Simulation summary

crystal	space group	system	theory	remark	result
FePd$_2$Be$_{15}$	P3m1, #156	-	DFT-PBEsol	-	density 4.37 g/cm³; decomposition energy (negative if stable) 15 meV per atom; density of states at the Fermi energy 0.28 per eV per atom
K3SbSe4	R3c	holes	r2SCAN with spin–orbit coupling	-	max. power factor/τ (T = 300 K) 8.4 ×10¹⁰ W/(m K² s); max. power factor/τ (T = 600 K) 18 ×10¹⁰ W/(m K² s); max. power factor/τ (T = 900 K) 21 ×10¹⁰ W/(m K² s)
AgCoRuF$_6$	P-31c, #163	-	r2SCAN+U	-	elastic modulus c$_{11}$ 94.9 GPa; elastic modulus c$_{12}$ 62.2 GPa; elastic modulus c$_{13}$ 46.9 GPa; elastic modulus c$_{33}$ 50.2 GPa; elastic modulus c$_{44}$ 16.5 GPa; elastic modulus c$_{15}$ 3.1 GPa
Cs$_4$EuMg$_3$F$_{12}$	R-3m, #166	-	r2SCAN shifted to the HSE06 gap	-	static refractive index n(0) 1.48; optical permittivity ε$_{opt}$ 2.20; real refractive index (589 nm) 1.49; birefringence in the long-wavelength limit 0.001; refractive-index anisotropy at 589 nm 0.000; V$_d$ 60
Cs$_2$RbKF$_4$	P2/m, #10	on the lattice of Cs2RbTlF4	hybrid DFT (HSE06)	-	mean nearest-neighbour (NN) spacing 2.881 angstrom; mean bond length between the K site and its 6 nearest neighbours 2.833 angstrom
KSbI$_4$	C2/m, #12	-	DD-RSH-CAM	-	theoretical minimum direct energy gap 2.787 eV
AgMgNiF$_6$	C2/c, #15	(001) surface plane, top layer Ag, then 3 F, from the bulk band edges	r2SCAN+U	-	valence band maximum below the vacuum level 6.41 eV
Y$_5$Ir$_4$Sn	P4/mmm, #123	-	DFT (r2SCAN)	-	Ir-site μ$_{spin}$ magnitude (incl. SOC) 0.04 μ_B; total spin moment (SOC included) 0.12 μB per formula unit
Cd2SnO4	Pbam	-	DFT (LDA)	-	theoretical VBM–CBM gap 0.52 eV
AgAuAl2O4	P-6m2	electrons	HSE06 with spin–orbit coupling	-	thermoelectric power (TEP) at 300 K with doping of 1e+18 per cubic centimetre -455 μV K⁻¹; thermoelectric power (TEP) at 300 K with doping of 1e+19 per cubic centimetre -261 μV K⁻¹; thermoelectric power (TEP) at 300 K with doping of 1e+20 per cubic centimetre -99 μV K⁻¹
SmAuSn	P63mc	holes	hybrid DFT (HSE06)	-	max. power factor/τ (T = 300 K) 0.69 ×10¹⁰ W/(m K² s); max. power factor/τ (T = 600 K) 1.6 ×10¹⁰ W/(m K² s); max. power factor/τ (T = 900 K) 4.2 ×10¹⁰ W/(m K² s)
LaAlO$_3$	Cmcm, #63	Mg$_{La}$, site 8e at 0.33 0 0	r2SCAN with HSE06 band edges	-	(0/1-) acceptor level above the valence band 1.52 eV; (0/1-) acceptor level below the conduction band 4.56 eV
Cu$_6$GaO$_8$Br	Fm-3m, #225	-	r2SCAN shifted to the HSE06 gap	-	static refractive index n(0) 4.57; optical permittivity ε$_{opt}$ 20.9; real refractive index (589 nm) 2.50; threshold energy for direct absorption of 1 per micrometer 0.59 eV; theoretical energy difference ΔE (absorption onset minus band gap) 0.02 eV; threshold energy for direct absorption of 10 per micrometer 0.64 eV
Cu$_6$TiNbS$_8$	P-4m2, #115	-	DFT (r2SCAN)	-	absolute value of the nuclear quadrupole coupling constant of niobium 1.81 MHz; maximum niobium nuclear quadrupole resonance (NQR) frequency 0.301 MHz
BaAgBiTe$_3$	P2$_1$/m, #11	-	r2SCAN with spin–orbit coupling	The undoped crystal's own electrons and holes change the coefficient by 10 μV/K or more up to 10¹⁸ per cm³ at 300 K, up to 10¹⁹ at 600 K and up to 10²⁰ at 900 K, and the second set's often at heavier doping and lower temperature too. Those values, of which some even have their sign reversed, hang on the gap, and on giving electrons and holes the same relaxation time. r2SCAN usually makes a gap too narrow. HSE06 gives these bands a gap of 0.54 eV	undoped Seebeck coefficient along the third-best conducting direction at 300 K -176 μV K⁻¹
Ba$_2$MgC$_6$O$_6$N$_6$	R-3, #148	v$_{Mg}$	r2SCAN with HSE06 band edges	further charges may be stable	zero-phonon line (ZPL) for electron capture at q = -1 4.14 eV; lattice relaxation energy for electron capture by the -1 charge state 1.18 eV; ⟨ħω⟩ (e⁻ capture, initial q = -1) 115 meV; classical ΔE$_b$ for nonradiative electron capture at charge -1 1.85 eV; PL peak position for radiative electron capture by the -1 charge state 2.96 eV; emission FWHM at 300 K for electron capture in charge state -1 0.88 eV
Li$_2$RhGa	F-43m, #216	v$_{Li}^{0}$, site 4a at 0 0 0, Li-rich	DFT (r2SCAN)	-	unrelaxed defect formation energy 1.32 eV; ΔM$_{tot}$ 0.0 μ_B
Ti2V2W3	R-3m	-	SevenNet-0 (machine-learned potential)	-	cell volume per atom 15.4 Å3/atom
CuCrF5	C2/m	-	r2SCAN+U	-	formation energy -2.50 eV atom⁻¹
MgHgSe$_2$	P-4m2, #115	La$_{Hg}$	DD-RSH-CAM	-	(1+/0) donor level above the valence band 1.98 eV; (1+/0) donor level below the conduction band 0.01 eV
Li2MgPdF6	P1	-	DFT (r2SCAN)	-	energy separation ΔE to the next valence band 0.45 eV
paratellurite (TeO$_2$)	-	F$_{O}$	r2SCAN with HSE06 band edges	-	PL FWHM (300 K, hole capture, initial charge -1) 0.57 eV
BaPdHfSe$_3$	Cmcm, #63	-	hybrid DFT (HSE06)	-	theoretical direct band gap 0.51 eV; theoretical SOC-corrected band gap 0.45 eV; theoretical E$_g$^dir (with SOC) 0.48 eV
Pb$_2$CdSSe$_2$	Imm2, #44	-	r2SCAN+SOC	doubtful	hole conductivity effective mass (directional harmonic mean) 0.302 m0
RbZn$_3$(CO$_3$)$_4$	R32, #155	-	DFT (r2SCAN)	-	Rb 4p orbital occupancy per atom 6.0; centre of gravity of the occupied Rb 4p states with respect to the Fermi energy -8.26 eV; Zn 3d orbital occupancy per atom 9.9; centre of gravity of the occupied Zn 3d states with respect to the Fermi energy -4.44 eV; C 2p orbital occupancy per atom 1.4; centre of gravity of the occupied C 2p states with respect to the Fermi energy -6.24 eV
Zr$_5$TaRu$_4$	P4/mmm, #123	-	DFT (r2SCAN)	-	average interband dielectric loss factor ε″ over the 800–2500 nm band 37
BaYPt$_2$	P4/mmm, #123	-	DFT (r2SCAN)	-	modulus of rigidity (G) 27.5 GPa; E-modulus 73.3 GPa; negative ratio of transverse to axial strain 0.33; density 10.5 g/cm³; K 73.0 GPa; universal anisotropy index (5G_V/G$_R$ + K$_V$/K$_R$ − 6) 0.54
YBi2SbO8	Cmmm	-	DFT (r2SCAN)	-	spectral reflectance R(λ) at 450 nm 18 %; spectral reflectance R(λ) at 550 nm 17 %; spectral reflectance R(λ) at 633 nm 13 %; spectral reflectance R(λ) at 650 nm 12 %
Fm-3m Al(110) on R-3 In6WO12(11-20), fit 3	-	-	r2SCAN+rVV10	-	shortest nearest-neighbor distance across the interface 1.77 angstrom; interface dipole potential 0.902 eV
NiAgTe	F-43m	-	PET-OMat-S (machine-learned potential)	-	formation energy -0.05 eV atom⁻¹
Sc$_3$Ni$_2$Al	P4/mmm, #123	-	DFT (r2SCAN)	-	unscreened Drude plasma frequency ħω_p 4.98 eV; minimum unscreened ħω_p over polarizations 4.42 eV; lowest plasmon energy 13.74 eV; solar energy absorption of an opaque layer 45 %; VLT (10 nm film) 35 %; bandwidth of hyperbolic dispersion 0.00 eV
hexagonal La2O3	P-3m1	F on O's site next to Si on La's site	PBE0	some electrons of F_O–Si_La(-5) may be the host's own; F_O–Si_La(-5) may not be converged; the host may rearrange around F_O–Si_La(-5)	(0/5-) transition level above the valence band 5.18 eV